Computed values

When Co2AgAl [Fm-3m] is calculated with EAM (force field), the unit cell volume is 221.1 Å³ and the number of formula units Z is 4.

When Al3RhIr2Zr3 [P-62m] is calculated with TM, the cell volume V is 153.4 Å³ and the number of formula units Z is 1.

We ran r²SCAN+rVV10 on CrBrCl [Cm] and found that its volume of the conventional unit cell (Z = 2) is 146.7 Å³.

We ran r²SCAN+U on Be2AlVO6 [P-1] and found that its unit cell volume is 168.6 Å³ and its number of formula units Z is 2.

We ran DFT-PBEsol on cubic Laves phase Co2Ta and found that its unit cell volume is 293.2 Å³ and its number of atoms in the cell is 24.

When Y2N [P-3m1] is calculated with DFT-r2SCAN, the cell volume (Z = 1) is 63.79 Å³.

When FrGdGeS4 [P212121] is calculated with r²SCAN+rVV10, the unit cell volume (Z = 4) is 783.4 Å³ and the volume per atom is 27.98 Å³.

We ran DFT-r2SCAN on SnZn2GeAs4 [I-4] and found that its volume of the unit cell is 382.4 Å³ and its number of formula units Z is 2.

We ran SOGGA on Sr2AgLiAs2 [P-4m2] and found that its unit cell volume is 138.3 Å³ and its number of atoms in the cell is 6.

When Zr2Co3Al [R-3m] is calculated with DFT-HSE06, the cell volume (hexagonal axes, 18 atoms) is 253.8 Å³.

When Sn5SSe3Te [I4mm] is calculated with DFT-PBEsol, the volume of the conventional unit cell is 539.4 Å³ and the number of formula units Z is 2.

We ran PET-OMat-S+D3(BJ) (machine-learned potential) on c-BN and found that its cell volume V (Z = 4) is 46.82 Å³.